Computed values

La₂GaBi in Cmcm | r2SCAN+rVV10 | barycentre of the filled part of the Ga 4p band referenced to the Fermi energy -1.23 eV | Bi 6s orbital occupancy per atom 1.6 | barycentre of the filled part of the Bi 6s band referenced to the Fermi energy -10.55 eV | Bi 6p orbital occupancy per atom 3.7 | barycentre of the filled part of the Bi 6p band referenced to the Fermi energy -2.06 eV
ZnInBi in F-43m | r2SCAN+rVV10 | barycentre of the filled part of the Bi 6s band referenced to the Fermi energy -11.03 eV | Bi 6p orbital occupancy per atom 3.5 | barycentre of the filled part of the Bi 6p band referenced to the Fermi energy -3.18 eV
CsPbFe2Cl8 in P-1 | r2SCAN+U+rVV10 | barycentre of the filled part of the Fe 3d band referenced to the Fermi energy -5.51 eV | Cl 3p orbital occupancy per atom 5.6 | barycentre of the filled part of the Cl 3p band referenced to the Fermi energy -2.97 eV
ScZrTe₄ in P2/m | r2SCAN+rVV10 | barycentre of the filled part of the Te 5p band referenced to the Fermi energy -1.97 eV
RbGdCuSe₃ in Cmcm | r2SCAN+rVV10 | barycentre of the filled part of the Cu 3d band referenced to the Fermi energy -2.25 eV | Se 4p orbital occupancy per atom 4.8 | barycentre of the filled part of the Se 4p band referenced to the Fermi energy -1.99 eV